First-principles data

At the vdW-DF2 level, Ta₃Nb₅AlGaGe₂ (space group P1, #1) shows a cell volume (12 atoms) of 217.4 Å³ and a volume per atom of 18.12 Å³.

According to rev-vdW-DF2, CsRb3Sr2Ca2As4 (space group Fmm2) has a cell volume (48 atoms) of 1832 Å³ and a volume per atom of 38.17 Å³.

According to r2SCAN+rVV10, CoCuC8N12 (space group Cmmm) (remark: not the ground state) has a cell volume of 633.9 Å³ and a number of formula units Z of 2.

At the r2SCAN level, LaPd4Hg (space group F-43m) shows a cell volume (24 atoms) of 451.3 Å³ and a volume per atom of 18.80 Å³.

At the r2SCAN+U level, Fe2Ti2O7 (space group C2/c) shows a cell volume of 450.1 Å³ and a number of formula units Z of 4.

At the r2SCAN level, CuZrO₃ (space group P2₁/c, #14) shows a cell volume of 898.4 Å³ and a number of formula units Z of 16.

At the CHGNet 0.3.0 (machine-learned potential) level, Ru₇Rh (space group Amm2, #38) shows a cell volume of 223.7 Å³, a number of atoms in the cell of 16 and a volume per atom of 13.98 Å³.

According to r2SCAN, Mg₂B (space group P3̄m1, #164) has a cell volume of 94.50 Å³, a number of atoms in the cell of 6 and a volume per atom of 15.75 Å³.